According to PBEsol, Sr2Au2NiO2Se2 (space group I4/mmm) (on the lattice of Sr2Ag2NiO2Se2) has a density of states within about 0.2 eV of the Fermi level of 0.559 states/eV per atom, a spin polarisation near the Fermi level of -49.84 % and a largest spin moment on one atom of 0.488 μB. According to PBEsol, Ca2Pd2Zn (space group Immm) (+1.8% shear, axes [010] and [100]) has a density of states within about 0.2 eV of the Fermi level of 0.409 states/eV per atom, an energy relative to the unstrained cell of 0.742 meV/atom and a shear stress of 0.684 GPa.